Simulation summary

cesium indium telluride (CsIn₂Te₄) (I422) | r2SCAN+rVV10 | density ρ 4.93 g/cm³ | energy relative to the most stable decomposition products 144 meV atom⁻¹ | cohesion energy 2.83 eV per atom | total DOS at the Fermi energy 0.92 per eV per atom
lanthanum nickel iridium germanide (LaNiIrGe₂) (P4/nmm) | r²SCAN | DOS at the Fermi level 0.36 per eV per atom
Li2NiSnO4 (P2/m) | HSE06 | computed E_g^dir 3.87 eV | density ρ 5.45 g/cm³ | energy relative to the most stable decomposition products 17 meV atom⁻¹
zircon-type ZrSiO₄, P diffusing interstitially, -1 charge state | r²SCAN | migration energy barrier along the [0 0 1] direction 0.83 eV | upper bound to the energy barrier for migration in three dimensions 1.44 eV